Simulation summary

orthorhombic IrPTe [Pmn2_1] / PET-OMat-S+D3(BJ) (machine-learned potential) / V/N 19.0 Å³/atom
Au2AgIn [I-4m2] / r²SCAN / bare conduction-electron plasma energy Ep 7.82 eV / minimum principal-axis bare plasma energy ħω_p,min 7.22 eV / localized surface plasmon resonance quality factor −ε1/ε2 at 633 nm 1.4 / fraction of incident sunlight absorbed by an opaque specimen 19 % / luminous transmittance of a 10 nm thick film 27 % / hyperbolic window width 0.00 eV
monoclinic Ag3Sb11 [Cm] / TM (remark: doubtful) / hole effective mass mh* harmonically averaged over directions 0.285 mₑ
Ru4RhNi [P3m1] / BEEF-vdW / density of states within about 0.2 eV of the Fermi energy 1.130 states/eV per atom
AgZnNiF6 [C2/c], (011) surface, ending in F over 2 F, from the bulk band edges / HSE / surface EA 6.59 eV
monoclinic Ba2InIrO6 [C2/m] / r²SCAN / electron effective mass m* 3.90 mₑ
hexagonal Zr5CuSn3 [P6_3/mcm] / r²SCAN / root-mean-square Fermi speed ⟨v_F²⟩^(1/2) 2.62 10⁵ m/s / plasma frequency along the a axis 1.83 eV / ħω_p,b 1.83 eV / ħω_p,c 3.62 eV
tetragonal TiSnO4 [I-4m2] / r2SCAN shifted to the HSE06 gap / direct absorption edge (α = 1 μm⁻¹) 4.32 eV / calculated onset energy in excess of the band gap Eg 0.36 eV / direct absorption edge (α = 10 μm⁻¹) 4.44 eV / absorption coefficient at 589 nm from direct transitions 0.00 per μm / theoretical maximum power conversion efficiency of a 0.5 μm thick solar cell from direct absorption 0.0 %
amorphous Ge50Se30Te20 / r2SCAN+rVV10 (remark: a learned potential made the glass) / density ρ 5.037 g cm⁻³ / Young modulus 28.986 GPa / average CN 2.993 / average bond length 2.559 Å / formation energy -0.042 eV per atom
BaVAsO6 [P312] / r²SCAN / compression modulus 111 GPa
cubic CsPbCl3(100) on a cubic CoAl2O4(100) substrate / r2SCAN+rVV10 with HSE06 band edges / VBM of CsPbCl3 relative to CoAl2O4 1.18 eV
Ca2Pd3AuAl4 [P-4m2] / r²SCAN / DOS at EF with SOC 0.48 per eV per atom
tetragonal MgIn12Bi3 [P4/mmm] / r²SCAN / Bi 6p PDOS per atom integrated over occupied states 3.0 / occupied Bi 6p band center relative to the Fermi level -2.82 eV
hexagonal TiBC [P6_3/mmc] / GGA-PBEsol / lowest q = 0 optical phonon frequency ν_opt (minus sign if imaginary) 177.4 1/cm / e-ph resistivity at room temperature (I ∥ ab) 25.48 micro-ohm cm / phonon-limited electrical resistivity ρc at room temperature 23.06 micro-ohm cm / electron-phonon coupling strength λ 1.280 / 300 K electron mean free path 2.721 nm
La2Lu2In2O [I4/mmm] / HSE / elastic stiffness coefficient c33 109.2 GPa / elastic stiffness coefficient c44 32.26 GPa / ν (Hill average) 0.223 / longitudinal sound velocity vl (polycrystalline) 3.923 km s⁻¹ / aggregate shear-wave velocity VS 2.342 km s⁻¹ / Debye temperature from elastic constants 258.3 K
tetragonal SnSSe [I4_1md] / r²SCAN / lowest q = 0 optical phonon frequency ν_opt (minus sign if imaginary) 56.11 1/cm / lattice thermal conductivity at room temperature, averaged over x, y and z 4.359 W m⁻¹ K⁻¹ / κL (⊥ c, 300 K) 4.386 W m⁻¹ K⁻¹ / c-axis component of the lattice thermal conductivity tensor at room temperature 4.305 W m⁻¹ K⁻¹ / mean phonon thermal conductivity κph at room temperature, excluding phonon-isotope scattering 4.416 W m⁻¹ K⁻¹